D019 Ti3In [P63/mmc] by r²SCAN -> absorption of a small sphere in water (400 to 700 nm) 15 μm²/μm³, absorption of a small sphere in water (700 to 1350 nm) 5.7 μm²/μm³